Calculated properties

TmTaSi (P4/nmm); DFT-r2SCAN; bandwidth of hyperbolic dispersion: 0.00 eV; C*_ab: 3; CIELAB lightness: 74.7; a*: 2; b* color value (+ yellow, − blue): -1; plasma energy (minimum over polarisation directions): 2.44 eV
NiCu7 (Fm-3m); DFT-r2SCAN; bandwidth of hyperbolic dispersion: 0.00 eV; C*_ab: 7; CIELAB lightness: 86; a*: 0.00; b* color value (+ yellow, − blue): 7; plasma energy (minimum over polarisation directions): 6.33 eV
BaCa2LaIr (P4/mmm); DFT-r2SCAN; bandwidth of hyperbolic dispersion: 0.00 eV; C*_ab: 7; CIELAB lightness: 79; a*: 1; b* color value (+ yellow, − blue): 7; plasma energy (minimum over polarisation directions): 2.53 eV